Computed values

Cu2Mn3O8 (C2, #5) by r2SCAN+U → volume of the unit cell 263.4 Å³, number of atoms in the cell 26